Calculated properties

[r2SCAN] tetragonal CsLiPt (P4/nmm): density = 6.85 g/cm³, cohesive energy = 2.87 eV/atom
[PET-OMAD-S (machine-learned potential)] Ni4B3 (Pnma), +0.8% biaxial strain in the (010) plane: energy relative to the unstrained cell = 0.969 meV/atom, mean in-plane stress, positive in tension = 2.232 GPa
[PBE] monoclinic LiVO2 (Cm): magnetic moment = 0.00 μB per atom
[r²SCAN+rVV10] tetragonal thallium(III) chloride (I4/mmm): density = 4.50 g/cm³, energy above competing phases = 96 meV/atom, cohesive energy = 2.41 eV/atom; vs experiment: TlCl3 (C2/m): cohesive energy = 2.23 eV per atom (heats of formation); TlCl3 (monoclinic, C2/m): density = 4.7 g/cm³
[PBEsol] rhombohedral LiBiSe2 (R-3m): hole mass (harmonic mean over directions) = 0.758 m_e, shear modulus (Hill average) = 24.90 GPa, Young's modulus (Hill average) = 62.35 GPa, elastic constant C11 = 83.90 GPa, elastic constant C12 = 27.05 GPa
[r2SCAN] cubic CaSc3O4 (Pm-3m): formation energy = -3.08 eV per atom
[r2SCAN] tetragonal K2ZrMoN4 (I-4): formation energy = -0.92 eV per atom
[PBEsol+DMFT at 600 K with a fixed double counting, paramagnetic] tetragonal NaMn2As2 (I4/mmm), double counting: fixed, kelvin: 600: paramagnet's gap by DMFT = 0.0 eV, paramagnet's largest lasting local moment along one axis by DMFT = 3.3 μB, largest instantaneous local moment along one axis by DMFT = 3.55 μB